DFT results

r²SCAN+U gives rutile FeF2 (space group P42/mnm) a net magnetic moment of 0.00 μB/formula unit.

r2SCAN predicts that ZnHfRuO6 (space group #13) has a net magnetic moment of 0.00 μB/formula unit.

LDA predicts that MnCu4In (space group #216) has a net magnetic moment of 3.91 μB/formula unit.

PBEsol gives Fe4CoAlSi4 (space group R3m) (remark: the magnetic order is undecided) a net magnetic moment of 0.16 μB/formula unit.

LAK predicts that Ta2Al5Co (space group #65) (remark: not the ground state) has a net magnetic moment of 3.16 μB/formula unit.

r2SCAN predicts that Pt3Ge2 (space group #62) has a net magnetic moment of 0.00 μB/formula unit.

HISS predicts that Zn2MnPN4 (space group #38) has a net magnetic moment of 0.00 μB/formula unit.

PBEsol predicts that CrAg5 (space group #65) (remark: doubtful: it relaxed to a cell whose proportions differ from the given one's by over 8%) has a net magnetic moment of 0.00 μB/formula unit.